Computed values

| Compound | Space group | Method | Mean atomic volume [A^3/atom] |
|---|---|---|---|
| InAl$_3$N$_3$Sb | P3m1 | LDA | 15.3 |
| CdBe2O3 | Pca21 | r²SCAN | 9.0 |
| K3TlBr6 | P21/c | r2SCAN+rVV10 | 34.1 |
| Th$_5$Si$_6$ | Cmmm | r²SCAN | 23.3 |